First-principles data

| Crystal | Symmetry | Case | Functional | Remark | Electron effective mass m* [m_e] |
|---|---|---|---|---|---|
| trigonal zirconia | P3121 | using the TiO2 cell parameters | GLLB-SC | - | 0.63 |
| tetragonal InPTe4 | P-42c | - | r2SCAN+rVV10 | - | 0.51 |
| triclinic C6H6Al2F2O4 | P-1 | - | HSE06+D3 | - | 1.32 |
| monoclinic Cs2H2SSe | Pm | - | rMGGAC | - | 0.58 |
| monoclinic RbMgAlSb2 | C2/m | - | r2SCAN+rVV10 | - | 0.29 |
| monoclinic Cs2PrNdS4 | P2/m | - | r2SCAN+rVV10 | - | 0.51 |
| InGa4P3As2 | I-4m2 | - | mBEEF | - | 0.09 |
| VIrGe | F-43m | - | r2SCAN | - | 0.42 |
| rhombohedral TlAg2AlF6 | R-3 | - | r2SCAN | - | 0.73 |
| tetragonal Al6P5As | P-4m2 | - | r2SCAN | - | 0.32 |
| orthorhombic Li2TlCl3 | Immm | - | optB86b-vdW | - | 0.57 |
| orthorhombic SiSSe | Ima2 | - | HSE06+D3 | - | 0.87 |
| C11H10BF2IN2 | P-1 | - | r2SCAN+rVV10 | - | 12.00 |
| monoclinic Rb3Nd2SmTe6 | C2/m | - | r2SCAN+rVV10 | - | 0.49 |
| BeZn2Se2Te | P3m1 | +0.75% biaxial strain in the (10-10) plane | TM | - | 0.14 |
| cubic Fr2NaTlI6 | Fm-3m | - | r2SCAN+rVV10 | - | 0.18 |
| rhombohedral HgGa4As4Se | R3m | - | r2SCAN | - | 0.04 |
| C8H7ClO2 | P21/c | - | r2SCAN+rVV10 | - | 4.30 |
| cubic K9Fe2O7 | P213 | - | r2SCAN+U | - | 0.46 |
| monoclinic Ag2GeS3 | Cc | +1.5% isotropic strain within the (001) plane | LDA | - | 0.08 |
| Tl2Hg2PaI6 | C2/m | - | r2SCAN+rVV10 | - | 23.00 |
| ZnH2C4O4 | C2/c | - | r2SCAN | - | 4.80 |
| monoclinic Pb2Sn6Se7S | Cm | - | PBEsol | doubtful: the gap is so narrow that the bands may be inverted | 0.18 |
| C12H14Cl2O4 | C2/c | - | r2SCAN+rVV10 | - | 11.00 |